DFT results

compound & space group & system & method & result \\
\hline
MgPbF₆ & No. 148 & - & DFT (r2SCAN) & ratio of bulk modulus to shear modulus 0.90; vl 3.35 km s⁻¹; sound velocity vT (shear mode) 2.24 km s⁻¹; Debye sound velocity vD 2.45 km s⁻¹; Debye temperature (ΘD) 304 K; minimal lattice thermal conductivity (k_min) 0.76 W m⁻¹ K⁻¹ \\
CoMgLa₂Ca & No. 123 & - & DFT (r2SCAN) & principal EFG component Vzz at the Ca site -0.79 ×10²¹ V/m²; ηQ(Ca) 0.00; absolute value of the nuclear quadrupole coupling constant of calcium 0.781 MHz; highest Ca NQR frequency 0.167 MHz; principal EFG component Vzz at the La site -6.09 ×10²¹ V/m²; ηQ(La) 0.71 \\
ordered K₀.₅Li₀.₅InBr₄ & No. 119 & - & r2SCAN+rVV10 & electron eff. mass (ab plane) 0.55 m0; electron m* (∥ c) 0.29 m0 \\
RbNaRuO3 & C2/c & - & hybrid DFT (HSE06) & computed band-gap energy 2.27 eV \\
lithium manganese dioxide & No. 59 & - & r2SCAN+U & ratio of bulk modulus to shear modulus 1.53; vl 7.17 km s⁻¹; sound velocity vT (shear mode) 4.24 km s⁻¹; Debye sound velocity vD 4.70 km s⁻¹; Debye temperature (ΘD) 667 K; minimal lattice thermal conductivity (k_min) 2.0 W m⁻¹ K⁻¹ \\
Ir₃CaGe₇ & No. 167 & - & DFT (r2SCAN) & average Bader volume of Ca 12.6 Å³; average Bader volume of Ir 21.3 Å³; average Bader volume of Ge 15.6 Å³ \\
Fe4Pd5Au & P4/mmm & - & DFT (r2SCAN) & NN Fe–Pd separation 2.63 angstrom; dNN(Au–Au) 2.74 angstrom \\
Mn2Am2O7 & Fd-3m & - & r2SCAN+U & total DOS at the Fermi energy calculated with SOC 0.41 per eV per atom \\
Zn₅MgS₆ & No. 21 & on the lattice of MgCd5S6 & PBEsol+D3 & CBM effective mass 0.14 m0 \\
Bi₃La & No. 139 & Bi 4f, reference: bismuth, in space group 166 & DFT (r2SCAN) & XPS binding energy referenced to EF 156.49 eV; core-level shift -0.51 eV; initial-state component of the XPS chemical shift -0.12 eV; screening contribution to ΔEB -0.38 eV \\
Al₃Co₃Si & No. 166 & - & DFT (r2SCAN) & a 7.823 angstrom; lattice constant c 4.913 angstrom; crystal density 5.468 g/cm3; nearest-neighbor distance averaged over all atoms 2.402 angstrom \\
NiRhTi₆ & No. 200 & - & hybrid DFT (HSE06) & min. optical phonon freq. at Γ (imag. as negative) 99.47 cm⁻¹ \\